Ba2Al6O11 (space group Pnnm), O migration by the vacancy mechanism, charge: -2, path: the easiest | HSE06 on a learned potential's paths | barrier height for migration: 1.42 eV